Computed values

At the r²SCAN+rVV10 shifted to the HSE06 gap level, C2H6ClN5 (P212121, orthorhombic) shows a refractive index at long wavelengths of 1.73, an electronic permittivity of 2.98, a refractive index at 589 nm of 1.76, a birefringence at long wavelengths of 0.238, a birefringence at 589 nm of 0.262 and a Abbe number of 32. According to DFT (LDA), Al2GaInP4 (Cm, monoclinic) (remark: doubtful: it includes the strain energy of another functional's geometry) has a formation energy of -0.4 eV/atom. At the DFT (r2SCAN) level, a (10-10)-oriented Ga2CuAgO4 surface (P-6m2, hexagonal) (outermost layer CuO2, subsurface 2 Ga and, on the other side, outermost layer AgO2, subsurface 2 Ga) shows a mean surface energy of 0.88 J/m², a filled surface states above valence top of 0.21 eV and a mean tensile surface stress averaged over directions of 1.7 N/m. According to DFT (r2SCAN), Lu5Si3B (P63/mcm, hexagonal) has a reflectance (450 nm) of 48 %, a reflectance (550 nm) of 48 %, a reflectance (633 nm) of 48 % and a reflectance (650 nm) of 48 %.